Computed values

Task: estimate the r2SCAN result for Nb₂Si (niobium silicide) [Pnma].
Answer: C44 123 GPa, C55 96.3 GPa and C66 149 GPa